Simulation summary

## K$_{2}$Ba$_{3}$Nb$_{2}$Re$_{2}$O$_{13}$ (C2/m, monoclinic)
r²SCAN results
cell volume per atom: 15.6 Å³/atom

## W$_{3}$P (Pm-3n, cubic)
optB88-vdW results
cell volume per atom: 14.9 Å³/atom

## NbMnPtAl (F-43m)
MACE-MPA-0 (machine-learned potential) results
cell volume per atom: 14.8 Å³/atom

## Sr$_{8}$Mn$_{2}$FeN$_{8}$ (C2/m, monoclinic)
r²SCAN results
cell volume per atom: 18.9 Å³/atom